Computed values

crystal; space group; system; functional; remark; result
MoCoGe; Pnma; at 4 GPa; r2SCAN meta-GGA; doubtful: the average over energy may be far from the value at the Fermi level itself, and can even change the other way; density of states within about 0.4 eV of the Fermi level 0.829 states/eV per atom
Au₂W₃Ta₃; R-3; 2 + 2 superlattice; HSE06 hybrid DFT; -; density of states within about 0.4 eV of the Fermi level 0.647 states/eV per atom
CoV₁₁; Immm; +2.4% uniaxial strain along [001], other dimensions held; r2SCAN meta-GGA; -; "density of states within about 0.4 eV of the Fermi level 1.280 states/eV per atom; energy relative to the unstrained cell 5.933 meV/atom; uniaxial stress, positive in tension 5.682 GPa"
W₄Ta₂CN₅; P3m1; -; GGA-PBEsol; -; "density of states within about 0.4 eV of the Fermi level 0.327 states/eV per atom; shear modulus (Hill average) 220.0 GPa; Young's modulus (Hill average) 555.8 GPa; elastic constant C11 700.5 GPa; elastic constant C12 200.0 GPa; elastic constant C13 229.9 GPa"